Formula; Symmetry; Method; Remark; Result
RbC; P-62m; PBEsol; -; conventional cell volume (Z = 6) 318.0 Å³
monoclinic K2ThPuSe4; #10; r²SCAN+rVV10; -; conventional cell volume (8 atoms) 242.2 Å³
Hf3CoPd2Ge3; Amm2; MACE-MPA-0 (machine-learned potential); -; "conventional cell volume 293.9 Å³; number of atoms in the cell 18"
orthorhombic BaSrZnTe3; #62; r²SCAN; -; "conventional cell volume 865.7 Å³; number of formula units Z 4"
orthorhombic CaBeBCN; #69; r²SCAN; -; conventional cell volume (Z = 8) 424.8 Å³
orthorhombic Y3Co; #62; r²SCAN; -; "conventional cell volume 416.3 Å³; number of atoms in the cell 16"
β-lead(II) fluoride; -; PBE; -; conventional cell volume (Z = 4) 215.4 Å³
cubic Ca2AlTaO6; #225; r²SCAN+D3(BJ); -; conventional cell volume (40 atoms) 447.0 Å³
rhombohedral strontium germanate; #155; PBE; -; "conventional cell volume (hexagonal axes) 395.3 Å³; number of atoms in the cell 30"
orthorhombic Cu3NbTe2Se2; #35; HSE06+D3; -; "conventional cell volume 368.0 Å³; number of atoms in the cell 16"
orthorhombic PbBi2S4; #62; LAK; it relaxed far from the starting structure; "conventional cell volume 788.8 Å³; number of formula units Z 4"
monoclinic ZrSnGe2; #12; r²SCAN; -; "conventional cell volume 3331 Å³; number of atoms in the cell 160"
monoclinic Co2AgCuSn4; #10; PBEsol; -; "conventional cell volume 145.8 Å³; number of atoms in the cell 8"
tetragonal Mg2ZnCdTe4; #82; PBEsol; -; "conventional cell volume 514.8 Å³; number of atoms in the cell 16"
tetragonal Hf3Au; #123; r²SCAN; doubtful; "conventional cell volume (4 atoms) 82.37 Å³; volume per atom 20.59 Å³"
rhombohedral LaAlGa2O6; #148; PBEsol; -; "conventional cell volume (hexagonal axes) 370.9 Å³; number of atoms in the cell 30"
rhombohedral Pd2PtNi3; #166; r²SCAN; -; conventional cell volume (hexagonal axes, Z = 6) 474.6 Å³
tetragonal Mn2Fe3Pt2Ni3; #123; PBEsol; not the ground state; "conventional cell volume (10 atoms) 122.3 Å³; volume per atom 12.23 Å³"
orthorhombic AgAu2Cu5; #65; EAM (force field); -; "conventional cell volume (16 atoms) 223.7 Å³; volume per atom 13.98 Å³"
cubic La3Hg3Sb4; #220; r²SCAN; -; conventional cell volume (Z = 4) 1160 Å³
trigonal CoAs2O6; #162; PBEsol; not the ground state; "conventional cell volume 88.37 Å³; number of atoms in the cell 9"
tetragonal ordered BaS0.5Te0.5; #123; PET-MAD-S 1.6 (machine-learned potential); -; "conventional cell volume 153.9 Å³; number of atoms in the cell 4"
CuPt-ordered In0.5Al0.5P; -; r²SCAN; -; conventional cell volume (hexagonal axes, 12 atoms) 276.4 Å³
rhodium metal; -; AM05; -; "conventional cell volume (4 atoms) 53.63 Å³; volume per atom 13.41 Å³"
monoclinic Y6Sb3Te2Se; #12; HSE06; -; conventional cell volume (24 atoms) 680.6 Å³
monoclinic Ni3Cu2Ga; #10; MACE-MPA-0 (machine-learned potential); -; "conventional cell volume 70.02 Å³; number of formula units Z 1"
rhombohedral Ga2SeS; #160; LDA; -; "conventional cell volume (hexagonal axes) 265.1 Å³; number of formula units Z 3; volume per atom 22.09 Å³"
Na6Mn5Se8; C2; r²SCAN; -; "conventional cell volume 958.7 Å³; number of atoms in the cell 38"
orthorhombic hafnium monosilicide; #65; PBE; -; "conventional cell volume 71.25 Å³; number of atoms in the cell 4"
Ga4As3P; P-43m; r²SCAN+rVV10; -; "conventional cell volume 174.9 Å³; number of formula units Z 1"
tetragonal TaCo4Al5; #123; r²SCAN+rVV10; -; "conventional cell volume 122.1 Å³; number of formula units Z 1; volume per atom 12.21 Å³"
tetragonal Li2SnBr6; #136; r²SCAN; -; "conventional cell volume (18 atoms) 493.6 Å³; volume per atom 27.42 Å³"